DFT results

CaCu4P2 in #136 / r2SCAN / 1D u_rms(Ca) at 0 K 0.047 angstrom / 1D u_rms(Cu) at 0 K 0.046 angstrom / 1D u_rms(P) at 0 K 0.047 angstrom
β-NaFeO2-type lithium selenoindate / r2SCAN+rVV10 / 1D u_rms(Li) at 0 K 0.093 angstrom / 1D u_rms(In) at 0 K 0.043 angstrom / 1D u_rms(Se) at 0 K 0.048 angstrom
SrTb2S4 in #62 / r2SCAN / 1D u_rms(Sr) at 0 K 0.045 angstrom / 1D u_rms(Tb) at 0 K 0.035 angstrom / 1D u_rms(S) at 0 K 0.052 angstrom
Ba2Mg2B2TeO10 in #64 / r2SCAN / 1D u_rms(Ba) at 0 K 0.036 angstrom / 1D u_rms(Mg) at 0 K 0.052 angstrom / 1D u_rms(B) at 0 K 0.051 angstrom / 1D u_rms(Te) at 0 K 0.029 angstrom / 1D u_rms(O) at 0 K 0.058 angstrom
LiAsF6·H2O in #74 / r2SCAN / 1D u_rms(Li) at 0 K 0.094 angstrom / 1D u_rms(H) at 0 K 0.155 angstrom / 1D u_rms(As) at 0 K 0.041 angstrom / 1D u_rms(O) at 0 K 0.074 angstrom / 1D u_rms(F) at 0 K 0.070 angstrom
AgAuSe4 in #13 / r2SCAN / 1D u_rms(Ag) at 0 K 0.052 angstrom / 1D u_rms(Au) at 0 K 0.035 angstrom / 1D u_rms(Se) at 0 K 0.045 angstrom
caesium hexachlorogermanate in #225 / r2SCAN+rVV10 / 1D u_rms(Cs) at 0 K 0.049 angstrom / 1D u_rms(Ge) at 0 K 0.046 angstrom / 1D u_rms(Cl) at 0 K 0.061 angstrom
strontium hafnium oxide in #148 / r2SCAN / 1D u_rms(Sr) at 0 K 0.040 angstrom / 1D u_rms(Hf) at 0 K 0.028 angstrom / 1D u_rms(O) at 0 K 0.056 angstrom
Zn3InGaO6 in R3m / r2SCAN / 1D u_rms(Zn) at 0 K 0.042 angstrom / 1D u_rms(In) at 0 K 0.033 angstrom / 1D u_rms(Ga) at 0 K 0.036 angstrom / 1D u_rms(O) at 0 K 0.053 angstrom
BiAu3O6 in #12 / r2SCAN / 1D u_rms(Bi) at 0 K 0.034 angstrom / 1D u_rms(Au) at 0 K 0.030 angstrom / 1D u_rms(O) at 0 K 0.059 angstrom
Ni2TaGa in Fm-3m / r2SCAN / 1D u_rms(Ni) at 0 K 0.049 angstrom / 1D u_rms(Ta) at 0 K 0.030 angstrom / 1D u_rms(Ga) at 0 K 0.040 angstrom
AgScS2 in #164 / r2SCAN / 1D u_rms(Ag) at 0 K 0.059 angstrom / 1D u_rms(Sc) at 0 K 0.047 angstrom / 1D u_rms(S) at 0 K 0.052 angstrom
BaFe2Se3 in #26 / r2SCAN+rVV10 / 1D u_rms(Ba) at 0 K 0.047 angstrom / 1D u_rms(Fe) at 0 K 0.046 angstrom / 1D u_rms(Se) at 0 K 0.047 angstrom
Cu2InBS4 in #82 / r2SCAN / 1D u_rms(Cu) at 0 K 0.052 angstrom / 1D u_rms(In) at 0 K 0.040 angstrom / 1D u_rms(B) at 0 K 0.059 angstrom / 1D u_rms(S) at 0 K 0.048 angstrom
Ba2GeO4 in P21/c / r2SCAN / 1D u_rms(Ba) at 0 K 0.039 angstrom / 1D u_rms(Ge) at 0 K 0.037 angstrom / 1D u_rms(O) at 0 K 0.067 angstrom
Pd3Te2 in #63 / r2SCAN / 1D u_rms(Pd) at 0 K 0.044 angstrom / 1D u_rms(Te) at 0 K 0.039 angstrom
ZnPtTeO6 in #102 / r2SCAN / 1D u_rms(Zn) at 0 K 0.039 angstrom / 1D u_rms(Pt) at 0 K 0.024 angstrom / 1D u_rms(Te) at 0 K 0.027 angstrom / 1D u_rms(O) at 0 K 0.054 angstrom
BiTiSbO6 in #149 / r2SCAN / 1D u_rms(Bi) at 0 K 0.034 angstrom / 1D u_rms(Ti) at 0 K 0.041 angstrom / 1D u_rms(Sb) at 0 K 0.031 angstrom / 1D u_rms(O) at 0 K 0.057 angstrom
Zr5Ge4 in P41212 / r2SCAN / 1D u_rms(Zr) at 0 K 0.035 angstrom / 1D u_rms(Ge) at 0 K 0.039 angstrom